Computed values

- orthorhombic ordered In₀.₇₅Ga₀.₂₅Sb₀.₅P₀.₅ (Cmm2): DFT-PBEsol unit cell volume (16 atoms) 452.2 Å³, volume per atom 28.26 Å³
- hexagonal WTiSe₄ (P6̄m2): GFN1-xTB (tight binding) unit cell volume 112.7 Å³, number of formula units Z 1, volume per atom 18.79 Å³
- tetragonal TaVSe₅ (I4mm): DFT-PBEsol unit cell volume (14 atoms) 506.6 Å³, volume per atom 36.19 Å³
- tetragonal Mn₂AlSi (I4/mmm): DFT-PBEsol unit cell volume 94.87 Å³, number of formula units Z 2
- Mo2CrMn (Fm-3m): SOGGA11 unit cell volume 218.9 Å³, number of atoms in the cell 16
- tetragonal Pd₃PtAu₂ (P4/mmm): DFT (r2SCAN) unit cell volume (Z = 1) 94.86 Å³
- orthorhombic ordered Cd₀.₂₅Zn₀.₇₅Se (Pmm2): DFT (r2SCAN) unit cell volume (8 atoms) 193.1 Å³
- rock-salt lanthanum monoselenide: DFT (r2SCAN) unit cell volume (Z = 4) 227.4 Å³